With PBEsol, we obtain for Ga4In3P5As2 (R3m) a unit cell volume (hexagonal axes, Z = 3) of 968.8 Å³. Calculations on CaCdBiF (P4/nmm) with PBEsol yield a unit cell volume of 177.2 Å³, a number of formula units Z of 2 and a volume per atom of 22.14 Å³. With PET-OMat-S (machine-learned potential), we obtain for NaAcFeH6 (P3m1) a unit cell volume of 94.86 Å³ and a number of formula units Z of 1. Calculations on NdTiTaO6 (Pna21) with r2SCANh yield a unit cell volume (36 atoms) of 438.8 Å³ and a volume per atom of 12.19 Å³. Calculations on NdHf4N6 (Cmcm) with r2SCAN yield a unit cell volume of 560.1 Å³, a number of atoms in the cell of 44 and a volume per atom of 12.73 Å³. With r2SCAN, we obtain for NaY2TaO6 (R3) a unit cell volume (hexagonal axes, Z = 3) of 407.4 Å³. With PET-OMat-S (machine-learned potential), we obtain for Cs5Cd2As3 (I4/mmm) a unit cell volume of 762.0 Å³ and a number of atoms in the cell of 20. Calculations on PdTeCl2 (P-1) with r2SCAN+rVV10 yield a unit cell volume (8 atoms) of 193.9 Å³ and a volume per atom of 24.24 Å³. With PET-MAD-S 1.6 (machine-learned potential), we obtain for galena (PbS) (Fm-3m) a unit cell volume (8 atoms) of 214.2 Å³. Calculations on MnCoNi2 (Pmmm) with PET-OMat-S (machine-learned potential) (remark: not the ground state) yield a unit cell volume (Z = 1) of 45.48 Å³ and a volume per atom of 11.37 Å³. With PBE+D3(BJ), we obtain for CuSnO2 (P4mm) a unit cell volume (4 atoms) of 61.96 Å³. With r2SCAN, we obtain for CrMoCN (P-3m1) a unit cell volume of 73.40 Å³ and a number of formula units Z of 2.